1. ZrBeB6 [Fm-3m]: PBE net moment per formula unit 0.00 μB
2. Ba3InSe4Br [I4/mcm]: r2SCAN+rVV10 net moment per formula unit 0.00 μB
3. WB₆ [No. 194]: r²SCAN net moment per formula unit 0.00 μB
4. Al₃₁Si₁₆BiTe₁₆ [No. 3]: HSEsol net moment per formula unit 0.00 μB
5. Ti₆Hf₁₇BiO₄₈ [No. 8]: r²SCAN net moment per formula unit 0.00 μB
6. ZrTa5B4 [Amm2]: PBE net moment per formula unit 0.00 μB
7. Cs2RbVO3 [P21/c]: r²SCAN net moment per formula unit 0.00 μB
8. uranyl difluoride [No. 166]: r²SCAN net moment per formula unit 0.00 μB
9. HfLi₂S₃ [No. 12]: PBE net moment per formula unit 0.00 μB
10. Ba2CdOsO6 [Fm-3m]: r²SCAN (remark: another spin order may be lower) net moment per formula unit 2.0 μB
11. low-temperature Ir₂LaSi₂: r²SCAN net moment per formula unit 0.00 μB
12. La2MgMnO6 [P21/c]: r2SCAN+U net moment per formula unit 0.00 μB
13. SrV7O12 [C2/m]: r2SCAN+U net moment per formula unit 13.0 μB
14. lanthanum disilicate [No. 11]: r²SCAN net moment per formula unit 0.00 μB
15. CoCr₂C [No. 62]: PBE net moment per formula unit 0.00 μB
16. In₃Ir [No. 136]: r2SCAN+rVV10 net moment per formula unit 0.00 μB
17. Ga₃CuYb [No. 12]: PBE net moment per formula unit 0.00 μB
18. Tl₃Nd₅ [No. 140]: PBE (remark: 4f moments left out) net moment per formula unit 0.00 μB
19. In₂AsSe [No. 164]: HSE06+D3 net moment per formula unit 0.00 μB
20. Na2CaPaS4 [P2/m]: r²SCAN net moment per formula unit 0.00 μB
21. In₂AgPd₂Tb [No. 164]: PBE (remark: 4f moments left out) net moment per formula unit 0.00 μB
22. RuRh3Al4 [Im-3m]: r²SCAN net moment per formula unit 0.00 μB
23. La2HfN3 [P4/nmm]: r²SCAN net moment per formula unit 0.00 μB
24. GaFeMn [No. 156]: r²SCAN net moment per formula unit 6.0 μB
25. V4SeTe7 [P3m1]: optB88-vdW (remark: another spin order may be lower) net moment per formula unit 3.65 μB
26. Ni₃Mn₂Ge₃ [No. 193]: r²SCAN net moment per formula unit 7.83 μB
27. CsCl₂F [No. 160]: r²SCAN net moment per formula unit 0.00 μB
28. Mn12Fe17 [I-43m]: r²SCAN net moment per formula unit 45.80 μB
29. NbCa₂N₂ [No. 160]: r2SCAN+rVV10 net moment per formula unit 0.00 μB
30. TiK₃Cl₂F₄ [No. 123]: r2SCAN+U net moment per formula unit 0.00 μB
31. bismuth zinc titanate [No. 8]: vdW-DF3-opt2 net moment per formula unit 0.00 μB
32. Co₄FeY [No. 191]: r²SCAN net moment per formula unit 8.95 μB